Calculated properties

1. Rb2AuCuSe2 (C2/m): r2SCAN me* 0.37 m₀
2. SrTlAlTeSe3 (Aem2): r²SCAN+D3(BJ)-ATM+SOC me* 0.18 m₀
3. PdS2 (P21/c): r²SCAN+rVV10 me* 0.62 m₀
4. MgNiO₈W₂ (P1): r²SCAN+U me* 7.20 m₀
5. La₃O₂₄Y₁₃ (P1): r2SCAN me* 0.65 m₀
6. CdORaTe (P6₃mc): r²SCAN+rVV10 me* 0.20 m₀
7. I₄KOTa (C2): r²SCAN+rVV10 me* 1.40 m₀
8. ordered Sc₀.₅Ga₀.₂₅Al₀.₂₅N (P4mm): HISS (remark: doubtful) me* 0.32 m₀
9. MgScAlHfN4 (P2/m): HSE06 me* 0.33 m₀
10. post-perovskite GeMgO₃: LDA me* 0.29 m₀
11. Rb2SbO(OH)5 (P-1): r2SCAN me* 0.49 m₀
12. CGa₄O₄ (I-4): SCAN me* 0.25 m₀